DFT results

| compound | space group | system | functional | remark | result |
|---|---|---|---|---|---|
| monoclinic ZnGaInO4 | #10 | pair made of an In vacancy defect and a N atom occupying an O lattice site (v_In–N_O), alloy with ordered site occupancy | r2SCAN | - | binding energy of the complex ((N_O–v_In)[-3] formed from N_O[0] + v_In[-3], positive if bound) -0.26 eV |
| beta-Ga2O3 | C2/m | vacancy of Ga next to a vacancy of O | HSE06 | v_Ga–v_O can rearrange into a lower defect; the host may rearrange around v_Ga(-2); v_Ga can rearrange into a lower defect | binding energy of the complex ((v_Ga–v_O)[0] formed from v_Ga[-2] + v_O[+2], positive if bound) 3.24 eV |
| diamond (C) | - | pair made of interstitial H and the vacancy (H_i–v_C) | HSE06 | v_C–H_i(-3) may not be converged | binding energy of the complex ((v_C–H_i)[-3] formed from v_C[-2] + H_i[-1], positive if bound) 5.03 eV |
| bixbyite In2O3 | - | pair made of a Si atom occupying an In lattice site and a C atom occupying an O lattice site (Si_In–C_O) | PBE0 | C_O–Si_In(+5) has rearranged away from the named sites; C_O–Si_In(+5) may not be converged; the host may rearrange around C_O(+4) | binding energy of the complex ((C_O–Si_In)[+5] formed from C_O[+4] + Si_In[+1], positive if bound) 0.73 eV |
| monoclinic HfO2 | #14 | pair made of an O interstitial and a Ti atom occupying a Hf lattice site (O_i–Ti_Hf) | HSE06 | - | binding energy of the complex (Fermi level at the host's own trapped hole's level, positive if bound) 0.25 eV; binding energy of the complex (Fermi level in the middle of the gap, positive if bound) 0.28 eV; binding energy of the complex (Fermi level at the conduction band minimum, positive if bound) -0.30 eV; binding energy of the complex (neutral defects, positive if bound) 0.05 eV |
| 4H-SiC | #186 | pair made of a S atom occupying a C lattice site and a B atom occupying a Si lattice site (S_C–B_Si) | HSE06 | - | binding energy of the complex (Fermi level at the valence band maximum, positive if bound) 1.91 eV; binding energy of the complex (Fermi level in the middle of the gap, positive if bound) 2.20 eV; binding energy of the complex (Fermi level at the conduction band minimum, positive if bound) 1.35 eV; binding energy of the complex (neutral defects, positive if bound) 4.19 eV |
| monoclinic ZrO2 | P21/c | Al on Zr's site next to Ca on Zr's site | r2SCAN | - | binding energy of the complex ((Al_Zr–Ca_Zr)[-3] formed from Al_Zr[-1] + Ca_Zr[-2], positive if bound) 0.00 eV |
| ZnO | - | pair made of a Ga atom occupying a Zn lattice site and a Cu atom occupying a Zn lattice site (Ga_Zn–Cu_Zn) | r2SCAN | - | binding energy of the complex ((Cu_Zn–Ga_Zn)[+1] formed from Cu_Zn[0] + Ga_Zn[+1], positive if bound) 0.11 eV |
| GaAs | - | pair made of a Ga vacancy defect and a Be atom occupying a Ga lattice site (v_Ga–Be_Ga) | HSE06 | Be_Ga–v_Ga(0) can rearrange into a lower defect; the host may rearrange around Be_Ga–v_Ga(0); Be_Ga–v_Ga can rearrange into a lower defect; v_Ga can rearrange into a lower defect | binding energy of the complex ((Be_Ga–v_Ga)[0] formed from Be_Ga[-1] + v_Ga[0] + h⁺, positive if bound) 0.27 eV |
| quartz (SiO2) | #154 | pair made of interstitial F and a Mg atom occupying a Si lattice site (F_i–Mg_Si) | HSE06 | Mg_Si–F_i can rearrange into a lower defect; F_i can rearrange into a lower defect | binding energy of the complex (Fermi level in the middle of the gap, positive if bound) -0.50 eV |